Simulation summary

HfTa2Nb2 in R-3m, rhombohedral / r2SCAN meta-GGA / energy above the ground-state hull: 47 meV atom⁻¹ / cohesion energy: 6.99 eV/atom / DOS(EF): 1.36 per eV per atom / γ_band: 16.00 mJ/(mol K²) / calculated density: 12.87 g/cm^3 / formation energy with SOC: 0.037 eV/atom
PdPt9Ga2 in P4/mmm, tetragonal / r2SCAN meta-GGA / energy above the ground-state hull: 26 meV atom⁻¹ / cohesion energy: 5.38 eV/atom / DOS(EF): 0.90 per eV per atom / γ_band: 25.6 mJ/(mol K²) / calculated density: 18.45 g/cm^3 / formation energy with SOC: -0.282 eV/atom
Heusler Ni2TiGa in Fm-3m / r2SCAN meta-GGA / energy above the ground-state hull: 0.0 meV atom⁻¹ / cohesion energy: 4.76 eV/atom / DOS(EF): 0.84 per eV per atom / γ_band: 7.88 mJ/(mol K²) / calculated density: 7.87 g/cm^3
PtZn2Ga in C2/m, monoclinic / r2SCAN meta-GGA / energy above the ground-state hull: 67 meV atom⁻¹ / cohesion energy: 3.27 eV/atom / DOS(EF): 0.23 per eV per atom / γ_band: 2.12 mJ/(mol K²) / calculated density: 10.59 g/cm^3 / formation energy with SOC: -0.389 eV/atom